AlBAs2 (space group R3m), +1.6% isotropic strain within the (0001) plane | PBEsol on HSE06 bands + SOC | isotropically averaged electron mobility μe at room temperature 1378 cm2/V·s | average electron mobility in the strained plane at room temperature 1693 cm2/V·s | electron drift mobility at room temperature, perpendicular to the strain plane 747.0 cm2/V·s | p-type carrier mobility at room temperature (orientational average) 541.9 cm2/V·s | mean μp within the strained plane at room temperature 715.1 cm2/V·s | μh (300 K, perpendicular to the strained plane) 195.5 cm2/V·s
wurtzite ZnS, -3% isotropic strain within the (11-20) plane | PBEsol on HSE06 bands + SOC | isotropically averaged electron mobility μe at room temperature 464.3 cm2/V·s | average electron mobility in the strained plane at room temperature 446.4 cm2/V·s | electron drift mobility at room temperature, perpendicular to the strain plane 500.0 cm2/V·s | p-type carrier mobility at room temperature (orientational average) 58.83 cm2/V·s | mean μp within the strained plane at room temperature 67.50 cm2/V·s | μh (300 K, perpendicular to the strained plane) 41.50 cm2/V·s [experimental value: unstrained ZnS (cubic, F-43m): hole mobility 0.001 m²/(V s) (298 K); unstrained ZnS (phase not stated): electron mobility 165 cm²/(V s) (300 K, drift mobility)]